strained cells' stresses (r2SCAN+rVV10) run on Au2S in Pn-3m, temperature: 300, carriers: holes, doping: 19 finished: input longitudinal modulus for the AMSET calculation = 87 GPa